We ran r2SCAN+SOC on holes in MgHgS2 [P-4m2] and found that its maximum power factor per unit relaxation time (PF/τ) at 300 K is 13 ×10¹⁰ W/(m K² s), its maximum power factor per unit relaxation time (PF/τ) at 600 K is 42 ×10¹⁰ W/(m K² s) and its maximum power factor per unit relaxation time (PF/τ) at 900 K is 70 ×10¹⁰ W/(m K² s). When electrons in the conduction band of NASICON-type sodium dizirconium tris(phosphate) is calculated with r2SCAN+SOC (remark: The electrons are so heavy that they may hop rather than move in bands, which the calculation assumes), the maximum power factor per unit relaxation time (PF/τ) at 300 K is 4.2 ×10¹⁰ W/(m K² s), the maximum power factor per unit relaxation time (PF/τ) at 600 K is 4.6 ×10¹⁰ W/(m K² s) and the maximum power factor per unit relaxation time (PF/τ) at 900 K is 5.5 ×10¹⁰ W/(m K² s). When hole-type charge carriers in RbAg3S2 [C2/m] is calculated with r2SCAN+SOC (remark: The undoped crystal's own electrons and holes change the coefficient by 10 μV/K or more up to 10¹⁸ per cm³ at 600 K and up to 10¹⁹ at 900 K, and the second set's often at heavier doping and lower temperature too. Those values, of which some even have their sign reversed, hang on the gap, and on giving electrons and holes the same relaxation time. r2SCAN usually makes a gap too narrow. HSE06 gives these bands a gap of 1.15 eV), the maximum power factor per unit relaxation time (PF/τ) at 300 K is 12 ×10¹⁰ W/(m K² s) and the maximum power factor per unit relaxation time (PF/τ) at 600 K is 24 ×10¹⁰ W/(m K² s). When electrons in ZnGeF6 [R-3] is calculated with r2SCAN+SOC, the maximum power factor per unit relaxation time (PF/τ) at 300 K is 3.1 ×10¹⁰ W/(m K² s), the maximum power factor per unit relaxation time (PF/τ) at 600 K is 8.6 ×10¹⁰ W/(m K² s) and the maximum power factor per unit relaxation time (PF/τ) at 900 K is 16 ×10¹⁰ W/(m K² s). When hole-type charge carriers in Y2Cu2O2TeSe [P4mm] is calculated with r2SCAN+SOC, the maximum power factor per unit relaxation time (PF/τ) at 300 K is 22 ×10¹⁰ W/(m K² s), the maximum power factor per unit relaxation time (PF/τ) at 600 K is 53 ×10¹⁰ W/(m K² s) and the maximum power factor per unit relaxation time (PF/τ) at 900 K is 73 ×10¹⁰ W/(m K² s). When electrons in TlAs2O6 [P-31m] is calculated with r2SCAN+SOC, the maximum power factor per unit relaxation time (PF/τ) at 300 K is 2.1 ×10¹⁰ W/(m K² s), the maximum power factor per unit relaxation time (PF/τ) at 600 K is 5.6 ×10¹⁰ W/(m K² s) and the maximum power factor per unit relaxation time (PF/τ) at 900 K is 9.4 ×10¹⁰ W/(m K² s). When electrons in the conduction band of PdTeI2 [P-1] is calculated with r2SCAN+SOC (remark: The undoped crystal's own electrons and holes change the coefficient by 10 μV/K or more up to 10¹⁸ per cm³ at 300 K, up to 10¹⁹ at 600 K and up to 10²⁰ at 900 K, and the second set's often at heavier doping and lower temperature too. Those values hang on the gap, and on giving electrons and holes the same relaxation time. r2SCAN usually makes a gap too narrow. HSE06 gives these bands a gap of 0.49 eV), the maximum power factor per unit relaxation time (PF/τ) at 300 K is 10 ×10¹⁰ W/(m K² s), the maximum power factor per unit relaxation time (PF/τ) at 600 K is 27 ×10¹⁰ W/(m K² s) and the maximum power factor per unit relaxation time (PF/τ) at 900 K is 42 ×10¹⁰ W/(m K² s). We ran HSE06+SOC on hole-type charge carriers in CsGaS2-mC16 and found that its maximum power factor per unit relaxation time (PF/τ) at 300 K is 13 ×10¹⁰ W/(m K² s), its maximum power factor per unit relaxation time (PF/τ) at 600 K is 27 ×10¹⁰ W/(m K² s) and its maximum power factor per unit relaxation time (PF/τ) at 900 K is 32 ×10¹⁰ W/(m K² s). We ran r2SCAN+SOC on hole-type charge carriers in digallium trisulfide (Ga2S3) [R-3m] (remark: The undoped crystal's own electrons and holes change the coefficient by 10 μV/K or more up to 10¹⁹ per cm³ at 600 K and up to 10²⁰ at 900 K, and the second set's often at heavier doping and lower temperature too. Those values, of which some even have their sign reversed, hang on the gap, and on giving electrons and holes the same relaxation time. r2SCAN usually makes a gap too narrow) and found that its maximum power factor per unit relaxation time (PF/τ) at 300 K is 28 ×10¹⁰ W/(m K² s), its maximum power factor per unit relaxation time (PF/τ) at 600 K is 72 ×10¹⁰ W/(m K² s) and its maximum power factor per unit relaxation time (PF/τ) at 900 K is 110 ×10¹⁰ W/(m K² s). We ran r2SCAN+SOC on hole-type charge carriers in Zr2InC MAX phase (remark: The undoped crystal's own electrons and holes change the coefficient by 10 μV/K or more up to 10²¹ per cm³ at 300 K, up to 10²¹ at 600 K and up to 10²¹ at 900 K, and the second set's often at heavier doping and lower temperature too. Those values hang on the overlap, and on giving electrons and holes the same relaxation time. r2SCAN can close a real gap. HSE06 gives these bands no gap) and found that its maximum power factor per unit relaxation time (PF/τ) at 600 K is 3.2 ×10¹⁰ W/(m K² s) and its maximum power factor per unit relaxation time (PF/τ) at 900 K is 6.6 ×10¹⁰ W/(m K² s). When electrons in the conduction band of copper indium selenide (CuInSe2) [P-4m2] is calculated with r2SCAN+SOC (remark: The undoped crystal's own electrons and holes change the coefficient by 10 μV/K or more up to 10¹⁸ per cm³ at 300 K, up to 10¹⁹ at 600 K and up to 10¹⁹ at 900 K, and the second set's often at heavier doping and lower temperature too. Those values hang on the gap, and on giving electrons and holes the same relaxation time. r2SCAN usually makes a gap too narrow), the maximum power factor per unit relaxation time (PF/τ) at 300 K is 0.62 ×10¹⁰ W/(m K² s), the maximum power factor per unit relaxation time (PF/τ) at 600 K is 2.9 ×10¹⁰ W/(m K² s) and the maximum power factor per unit relaxation time (PF/τ) at 900 K is 7.8 ×10¹⁰ W/(m K² s). When electrons in rock-salt RbF [Fm-3m] is calculated with r2SCAN+SOC, the maximum power factor per unit relaxation time (PF/τ) at 300 K is 2.9 ×10¹⁰ W/(m K² s), the maximum power factor per unit relaxation time (PF/τ) at 600 K is 8.1 ×10¹⁰ W/(m K² s) and the maximum power factor per unit relaxation time (PF/τ) at 900 K is 15 ×10¹⁰ W/(m K² s). We ran r2SCAN+SOC on hole-type charge carriers in Sr4BiAsO [I4mm] and found that its maximum power factor per unit relaxation time (PF/τ) at 300 K is 5.6 ×10¹⁰ W/(m K² s), its maximum power factor per unit relaxation time (PF/τ) at 600 K is 10 ×10¹⁰ W/(m K² s) and its maximum power factor per unit relaxation time (PF/τ) at 900 K is 16 ×10¹⁰ W/(m K² s). We ran HSE06+SOC on hole-type charge carriers in Sr2Ca2Bi2O [I4/mmm] and found that its peak relaxation-time-normalized power factor at 300 K with S at least 100 μV K⁻¹ in absolute value is 4.9 ×10¹⁰ W/(m K² s). We ran r2SCAN+SOC on electrons in the conduction band of hexagonal lanthanum trihydroxide and found that its maximum power factor per unit relaxation time (PF/τ) at 300 K is 3.2 ×10¹⁰ W/(m K² s), its maximum power factor per unit relaxation time (PF/τ) at 600 K is 8.4 ×10¹⁰ W/(m K² s) and its maximum power factor per unit relaxation time (PF/τ) at 900 K is 14 ×10¹⁰ W/(m K² s). We ran r2SCAN+SOC on hole-type charge carriers in BaZrTeO6 [P-31c] and found that its maximum power factor per unit relaxation time (PF/τ) at 300 K is 11 ×10¹⁰ W/(m K² s), its maximum power factor per unit relaxation time (PF/τ) at 600 K is 11 ×10¹⁰ W/(m K² s) and its maximum power factor per unit relaxation time (PF/τ) at 900 K is 11 ×10¹⁰ W/(m K² s). We ran r2SCAN+SOC on electrons in the conduction band of SmBi2O4I [P4/mmm] and found that its maximum power factor per unit relaxation time (PF/τ) at 300 K is 2.3 ×10¹⁰ W/(m K² s), its maximum power factor per unit relaxation time (PF/τ) at 600 K is 6.0 ×10¹⁰ W/(m K² s) and its maximum power factor per unit relaxation time (PF/τ) at 900 K is 9.7 ×10¹⁰ W/(m K² s). When electrons in the conduction band of potassium hexahydroxostannate(IV) (K2Sn(OH)6) [R-3] is calculated with HSE06+SOC, the maximum power factor per unit relaxation time (PF/τ) at 300 K is 2.7 ×10¹⁰ W/(m K² s), the maximum power factor per unit relaxation time (PF/τ) at 600 K is 7.6 ×10¹⁰ W/(m K² s) and the maximum power factor per unit relaxation time (PF/τ) at 900 K is 14 ×10¹⁰ W/(m K² s). We ran HSE06+SOC on electrons in Ba2Si5N8 [Pmn21] and found that its maximum power factor per unit relaxation time (PF/τ) at 900 K is 37 ×10¹⁰ W/(m K² s). We ran HSE06 on holes in NaHoS2 [R-3m] and found that its peak relaxation-time-normalized power factor at 300 K with S at least 100 μV K⁻¹ in absolute value is 18 ×10¹⁰ W/(m K² s). When electrons in CdP2 [Pna21] is calculated with HSE06+SOC, the maximum power factor per unit relaxation time (PF/τ) at 300 K is 9.6 ×10¹⁰ W/(m K² s), the maximum power factor per unit relaxation time (PF/τ) at 600 K is 26 ×10¹⁰ W/(m K² s) and the maximum power factor per unit relaxation time (PF/τ) at 900 K is 42 ×10¹⁰ W/(m K² s). When hole-type charge carriers in alpha-sodium metathioantimonite is calculated with r2SCAN+SOC, the maximum power factor per unit relaxation time (PF/τ) at 300 K is 3.4 ×10¹⁰ W/(m K² s), the maximum power factor per unit relaxation time (PF/τ) at 600 K is 13 ×10¹⁰ W/(m K² s) and the maximum power factor per unit relaxation time (PF/τ) at 900 K is 24 ×10¹⁰ W/(m K² s). When electrons in HgIn2S4 [Fd-3m] is calculated with r2SCAN+SOC, the maximum power factor per unit relaxation time (PF/τ) at 300 K is 1.2 ×10¹⁰ W/(m K² s), the maximum power factor per unit relaxation time (PF/τ) at 600 K is 3.3 ×10¹⁰ W/(m K² s) and the maximum power factor per unit relaxation time (PF/τ) at 900 K is 5.9 ×10¹⁰ W/(m K² s). When electrons in LiAsSe2 [Cc] is calculated with r2SCAN+SOC (remark: The undoped crystal's own electrons and holes change the coefficient by 10 μV/K or more up to 10¹⁸ per cm³ at 900 K, and the second set's often at heavier doping and lower temperature too. Those values hang on the gap, and on giving electrons and holes the same relaxation time. r2SCAN usually makes a gap too narrow. HSE06 gives these bands a gap of 1.21 eV), the maximum power factor per unit relaxation time (PF/τ) at 300 K is 14 ×10¹⁰ W/(m K² s), the maximum power factor per unit relaxation time (PF/τ) at 600 K is 30 ×10¹⁰ W/(m K² s) and the maximum power factor per unit relaxation time (PF/τ) at 900 K is 49 ×10¹⁰ W/(m K² s). When hole-type charge carriers in RhSnSbO6 [P42nm] is calculated with r2SCAN+SOC (remark: The undoped crystal's own electrons and holes change the coefficient by 10 μV/K or more up to 10¹⁸ per cm³ at 900 K, and the second set's often at heavier doping and lower temperature too. Those values hang on the gap, and on giving electrons and holes the same relaxation time. r2SCAN usually makes a gap too narrow. HSE06 gives these bands a gap of 2.65 eV; The holes are so heavy that they may hop rather than move in bands, which the calculation assumes), the maximum power factor per unit relaxation time (PF/τ) at 300 K is 13 ×10¹⁰ W/(m K² s), the maximum power factor per unit relaxation time (PF/τ) at 600 K is 15 ×10¹⁰ W/(m K² s) and the maximum power factor per unit relaxation time (PF/τ) at 900 K is 15 ×10¹⁰ W/(m K² s). When electrons in the conduction band of Mg4P6N12Te [I-43m] is calculated with r2SCAN+SOC, the maximum power factor per unit relaxation time (PF/τ) at 300 K is 7.4 ×10¹⁰ W/(m K² s), the maximum power factor per unit relaxation time (PF/τ) at 600 K is 25 ×10¹⁰ W/(m K² s) and the maximum power factor per unit relaxation time (PF/τ) at 900 K is 46 ×10¹⁰ W/(m K² s). When electrons in the conduction band of Sr3Mg2Cu2Sb4 [P-3m1] is calculated with HSE06+SOC, the peak relaxation-time-normalized power factor at 300 K with S at least 100 μV K⁻¹ in absolute value is 12 ×10¹⁰ W/(m K² s). When electrons in the conduction band of AgBi4F13 [I-4] is calculated with r2SCAN+SOC (remark: The electrons are so heavy that they may hop rather than move in bands, which the calculation assumes), the maximum power factor per unit relaxation time (PF/τ) at 300 K is 11 ×10¹⁰ W/(m K² s), the maximum power factor per unit relaxation time (PF/τ) at 600 K is 14 ×10¹⁰ W/(m K² s) and the maximum power factor per unit relaxation time (PF/τ) at 900 K is 15 ×10¹⁰ W/(m K² s). When hole-type charge carriers in SrTiSiO5 [C2/c] is calculated with HSE06+SOC, the maximum power factor per unit relaxation time (PF/τ) at 300 K is 18 ×10¹⁰ W/(m K² s), the maximum power factor per unit relaxation time (PF/τ) at 600 K is 31 ×10¹⁰ W/(m K² s) and the maximum power factor per unit relaxation time (PF/τ) at 900 K is 34 ×10¹⁰ W/(m K² s). We ran HSE06+SOC on hole-type charge carriers in α-cristobalite aluminium orthophosphate and found that its maximum power factor per unit relaxation time (PF/τ) at 300 K is 12 ×10¹⁰ W/(m K² s), its maximum power factor per unit relaxation time (PF/τ) at 600 K is 27 ×10¹⁰ W/(m K² s) and its maximum power factor per unit relaxation time (PF/τ) at 900 K is 31 ×10¹⁰ W/(m K² s). We ran HSE06+SOC on electrons in AlSiSe3 [P-31m] and found that its maximum power factor per unit relaxation time (PF/τ) at 300 K is 17 ×10¹⁰ W/(m K² s), its maximum power factor per unit relaxation time (PF/τ) at 600 K is 51 ×10¹⁰ W/(m K² s) and its maximum power factor per unit relaxation time (PF/τ) at 900 K is 85 ×10¹⁰ W/(m K² s). We ran HSE06+SOC on electrons in the conduction band of Ca2MgBi2 [Cmc21] and found that its peak relaxation-time-normalized power factor at 900 K with S at least 100 μV K⁻¹ in absolute value is 19 ×10¹⁰ W/(m K² s).